crystal & symmetry & theory & result \\
\hline
Zr2Co2Ag & P4/mbm, No. 127 & r²SCAN & Bader partial charge averaged over Zr sites 1.47 e; Bader partial charge averaged over Co sites -1.07 e; Bader partial charge averaged over Ag sites -0.80 e \\
K2PtAs2 & Cmcm, No. 63 & r²SCAN+rVV10 & Bader partial charge averaged over K sites 0.78 e; Bader partial charge averaged over Pt sites -0.55 e; Bader partial charge averaged over As sites -0.50 e \\
Li2MnGeO4 & Pmn21 & r²SCAN+U & Bader partial charge averaged over Li sites 0.89 e; Bader partial charge averaged over Mn sites 1.48 e; Bader partial charge averaged over Ge sites 2.42 e; Bader partial charge averaged over O sites -1.42 e \\
Ca3Pd3Cu & Cmcm, No. 63 & r²SCAN & Bader partial charge averaged over Ca sites 1.35 e; Bader partial charge averaged over Pd sites -1.24 e; Bader partial charge averaged over Cu sites -0.32 e \\
La4Bi2N & I4/mmm, No. 139 & r²SCAN+rVV10 & Bader partial charge averaged over La sites 1.34 e; Bader partial charge averaged over Bi sites -1.78 e; Bader partial charge averaged over N sites -1.82 e \\
Y6SbS4 & Cmcm & r²SCAN & Bader partial charge averaged over Y sites 1.55 e; Bader partial charge averaged over Sb sites -2.20 e; Bader partial charge averaged over S sites -1.74 e \\
ilmenite magnesium metatitanate & - & r²SCAN & Bader partial charge averaged over Mg sites 1.76 e; Bader partial charge averaged over Ti sites 2.32 e; Bader partial charge averaged over O sites -1.36 e \\
Al2SbTe4 & P4/nnc, No. 126 & r²SCAN+rVV10 & Bader partial charge averaged over Al sites 1.98 e; Bader partial charge averaged over Sb sites 0.50 e; Bader partial charge averaged over Te sites -1.11 e \\